Computed values

compound & space group & case & theory & Sommerfeld parameter γ [mJ/(mol K²)] \\
\hline
cubic Cr$_{2}$Rh & Fd-3m & - & PBEsol+DMFT & 4.956 \\
trigonal Pt$_{2}$PdSe$_{6}$ & P-31m & +2.25% shear strain between [11-20] and [1-100] & PBEsol+DMFT & 5.121 \\